DFT results

r2SCAN predicts that Zr$_{4}$PdGe (P4/mcc) has a Pd NQCC (absolute value) of 99.9 MHz, a maximum palladium nuclear quadrupole resonance (NQR) frequency of 30.0 MHz, a principal EFG component V$_{zz}$ at the Ge site of 13.3 ×10²¹ V/m², an electric field gradient asymmetry η at the germanium nucleus of 0.00, a Ge NQCC (absolute value) of 62.9 MHz and a maximum germanium nuclear quadrupole resonance (NQR) frequency of 10.5 MHz.
r2SCAN+U gives NaUI4Br2 (C2) a Br NQCC (absolute value) of 108 MHz and a maximum bromine nuclear quadrupole resonance (NQR) frequency of 53.9 MHz.
r2SCAN predicts that tetragonal ZrOS (P4/nmm) has an O NQCC (absolute value) of 1.25 MHz, a maximum oxygen nuclear quadrupole resonance (NQR) frequency of 0.375 MHz, a principal EFG component V$_{zz}$ at the S site of -0.84 ×10²¹ V/m², an electric field gradient asymmetry η at the sulfur nucleus of 0.00, a S NQCC (absolute value) of 1.40 MHz and a maximum sulfur nuclear quadrupole resonance (NQR) frequency of 0.702 MHz.
r2SCAN predicts that MgNiAl (Pnma) has a Ni NQCC (absolute value) of 5.79 MHz, a maximum nickel nuclear quadrupole resonance (NQR) frequency of 3.32 MHz, a principal EFG component V$_{zz}$ at the Al site of -1.23 ×10²¹ V/m², an electric field gradient asymmetry η at the aluminum nucleus of 0.57, an Al NQCC (absolute value) of 4.36 MHz and a maximum aluminum nuclear quadrupole resonance (NQR) frequency of 1.24 MHz.
r2SCAN+rVV10 gives InSn2GeTe4 (P2/m) a Ge NQCC (absolute value) of 1.37 MHz and a maximum germanium nuclear quadrupole resonance (NQR) frequency of 0.217 MHz.
r2SCAN gives K$_{2}$Li$_{2}$NpS$_{4}$ (C2/m) a Li NQCC (absolute value) of 0.035 MHz and a maximum lithium nuclear quadrupole resonance (NQR) frequency of 0.020 MHz.
r2SCAN+rVV10 gives (CNS$_{3}$Br)(AsF$_{6}$) (P-1) a Br NQCC (absolute value) of 651 MHz and a maximum bromine nuclear quadrupole resonance (NQR) frequency of 327 MHz.
r2SCAN gives Sc$_{2}$Mg$_{2}$Tc (I4/mmm) a Mg NQCC (absolute value) of 1.55 MHz, a maximum magnesium nuclear quadrupole resonance (NQR) frequency of 0.465 MHz, a principal EFG component V$_{zz}$ at the Tc site of 9.91 ×10²¹ V/m², an electric field gradient asymmetry η at the technetium nucleus of 0.00, a Tc NQCC (absolute value) of 30.9 MHz and a maximum technetium nuclear quadrupole resonance (NQR) frequency of 5.15 MHz.
r2SCAN predicts that ZrTi$_{5}$Nb$_{2}$ (Fmm2) has a Nb NQCC (absolute value) of 46.6 MHz and a maximum niobium nuclear quadrupole resonance (NQR) frequency of 7.75 MHz.
r2SCAN gives copper chromium disulfide (R3m) a Cr NQCC (absolute value) of 0.210 MHz and a maximum chromium nuclear quadrupole resonance (NQR) frequency of 0.105 MHz.
r2SCAN predicts that LaPtAl$_{2}$Si (I4mm) has an Al NQCC (absolute value) of 11.7 MHz, a maximum aluminum nuclear quadrupole resonance (NQR) frequency of 3.43 MHz, a principal EFG component V$_{zz}$ at the Si site of -1.05 ×10²¹ V/m² and an electric field gradient asymmetry η at the silicon nucleus of 0.00.
r2SCAN+rVV10 predicts that C$_{4}$H$_{16}$Cl$_{2}$N$_{2}$O$_{10}$ (P2$_{1}$/c) has a Cl NQCC (absolute value) of 0.896 MHz and a maximum chlorine nuclear quadrupole resonance (NQR) frequency of 0.469 MHz.